{"formula": "monoclinic NbInO₄", "case": "(010) surface plane", "xc": "r²SCAN+rVV10", "surface semilocal electron affinity [eV]": 3.46, "surface semilocal ionisation energy [eV]": 7.25}
{"formula": "Co₂Sc₂Si", "sg": "C2/c", "xc": "r2SCAN", "shear modulus [GPa]": 52.2, "Young's modulus [GPa]": 137, "Poisson ratio": 0.32, "density [g/cm³]": 5.16, "hydrostatic bulk modulus [GPa]": 123, "universal anisotropy index": 0.41}